Calculated properties

## 2H-MoS2 (P63/mmc)
rev-vdW-DF2 results
sliding energy barrier: 2.52 meV/Å²
barrier height for layer gliding (at the higher-barrier gap where there are two): 2.52 meV/Å²

## AgSb₂F₁₂ (P1̄)
r2SCAN+rVV10 results
sliding energy barrier: 9.42 meV/Å²
barrier height for layer gliding (at the higher-barrier gap where there are two): 9.42 meV/Å²

## YIn₂Te₄ (R3̄m)
r2SCAN+rVV10 results
sliding energy barrier: 2.92 meV/Å²
barrier height for layer gliding (at the higher-barrier gap where there are two): 2.92 meV/Å²

## CeBr₂ (P6₃/mmc)
r2SCAN+rVV10 results
sliding energy barrier: 1.35 meV/Å²

## Nb2Se (P4/ncc)
r2SCAN+rVV10 results
sliding energy barrier: 0.64 meV/Å²
barrier height for layer gliding (at the higher-barrier gap where there are two): 0.64 meV/Å²

## In₁₀Ga₄Se₂₁ (P31c)
r2SCAN+rVV10 results
sliding energy barrier: 0.87 meV/Å²

## ZrNb₂Te₆ (C2/m)
r2SCAN+rVV10 results
sliding energy barrier: 4.50 meV/Å²
barrier height for layer gliding (at the higher-barrier gap where there are two): 4.50 meV/Å²

## FeVTe₃ (P2₁/m)
r2SCAN+rVV10 results
sliding energy barrier: 4.64 meV/Å²

## SnO (P4/ncc)
r2SCAN+rVV10 results
sliding energy barrier: 3.95 meV/Å²
barrier height for layer gliding (at the higher-barrier gap where there are two): 3.95 meV/Å²